Compound, Space group, Method, Result
elpasolite AgCs₂SbCl₆, -, MACE-MPA-0 (machine-learned potential), unit cell volume (Z = 4) 1295 Å³
orthorhombic CrB, -, r²SCAN, unit cell volume 66.08 Å³; number of formula units Z 4
Mg₃Cd₂Se₃Te₂, R3m, GGA-PBEsol, "unit cell volume (hexagonal axes, 30 atoms) 885.4 Å³"
PbCaCs₂Br₆, Fm3̄m, HSE, unit cell volume 1613 Å³; number of atoms in the cell 40; volume per atom 40.31 Å³
GdKGeS₄, P2₁, r²SCAN+rVV10, unit cell volume 351.1 Å³; number of atoms in the cell 14
ceria (CeO₂), -, revPBE+D3, unit cell volume 160.4 Å³; number of atoms in the cell 12; volume per atom 13.37 Å³
Lu₃O, R3̄c, MACE-MPA-0 (machine-learned potential), unit cell volume (hexagonal axes) 505.9 Å³; number of formula units Z 6
Pb4SnS5, I4/mmm, revTPSS, unit cell volume 517.7 Å³; number of formula units Z 2; volume per atom 25.88 Å³
Cs3Sn2I9, R3m, r²SCAN+rVV10, "unit cell volume (hexagonal axes, Z = 3) 1832 Å³"
AlRh, P4/mmm, MACE-MPA-0 (machine-learned potential), unit cell volume (2 atoms) 27.03 Å³; volume per atom 13.51 Å³
ZnNbTiHf, P4mm, WC, unit cell volume 68.72 Å³; number of formula units Z 1
ZrHf₂C₂N, Cm, SevenNet-l3i5 (machine-learned potential), unit cell volume (24 atoms) 300.5 Å³